Crystal, Symmetry, Functional, Remark, Total spin moment per formula unit [μB]
Fe2 Mg1 N3 Sc1, Cm, r2SCAN, -, 0.00
spinel Mn ferrite, Fd3̄m, RPBE, -, 5.00
Fe6In2SnPb3, Imm2, HSE06, not the ground state, 17.01
Bi1 F6 In1, Pmc2₁, r2SCAN+rVV10, -, 0.00
Mg₃BN₃ (magnesium boronitride), P4/mmm, r2SCAN, -, 0.00
Al3 Cr1 O6, R3, PBE, -, 0.00
Mg1 O4 Zn3, Pm3̄m, r2SCAN, -, 0.00
Pd2 Re1 Ta2, I4/mmm, r2SCAN, -, 0.00
K2 Mg1 Sn1, P6₃/m, r2SCAN, the magnetic order is undecided, 0.1
Cl5 Cs3 Zn1, I4/mcm, r2SCAN, -, 0.00
Pt5Ni3, Cmmm, MS-B86bl, -, 4.01
Al2 Hg1 Mg4 Se4 Te4, I4̄m2, r2SCAN+rVV10, -, 0.00
CaB₂O₄ (calcium metaborate), P2₁/c, r2SCAN, -, 0.00
MnWP2, P63/mmc, r2SCAN, other calculations of this phase find no net moment, 2.52
Co2 Mn1 Sn3, Cmmm, HSE06, doubtful: it relaxed to a cell whose proportions differ from the given one's by over 8%; other calculations of this phase find no net moment, 7.25
Bi2 C2 Ga1 Ti4, P6₃/mmc, r2SCAN, -, 0.00
Au1 Ni1 Y3, C2/m, r2SCAN, -, 0.34
Hf1 O6 Ru1 Sn2, Fm3̄m, PBE, another spin order may be lower, 2.0
Mo3 Nb1 Se2 Te6, P3m1, r2SCAN+rVV10+SOC, another spin order may be lower, 0.78
ZrVSi, P4/nmm, PBE, -, 0.00
TaSe2Br2, P-1, r2SCAN+rVV10, -, 0.00
β-indium(II) selenide, P6₃/mmc, r2SCAN, -, 0.00
Hf7SnO15, P21, r2SCAN, -, 0.00
Au1 Cd1 Sb1, F4̄3m, r2SCAN, -, 0.00